Calculations on monoclinic NbO8TiV2 in Pm with PET-OMat-S (machine-learned potential) (remark: doubtful: it relaxed to a cell whose proportions differ from the given one's by over 8%) yield a conventional cell volume of 214.9 Å³ and a number of atoms in the cell of 12.

Calculations on cubic ordered Sc0.25In0.75N in P-43m with mBEEF yield a conventional cell volume (8 atoms) of 123.6 Å³.

With PBE, we obtain for beta′-AgMg a conventional cell volume of 37.03 Å³, a number of formula units Z of 1 and a volume per atom of 18.52 Å³.

Calculations on orthorhombic GaN7Sc6 in Immm with HSE06 yield a conventional cell volume (28 atoms) of 309.4 Å³.